Simulation summary

r2SCAN predicts that lithium lanthanum tetraphosphate (LiLaP₄O₁₂) (space group C2/c) has a unit cell volume of 941.8 Å³ and a number of formula units Z of 4.
SG4 predicts that Cu₂PbO₂ (space group C2/c) has a unit-cell volume of 290.0 Å³ and a number of formula units Z of 4.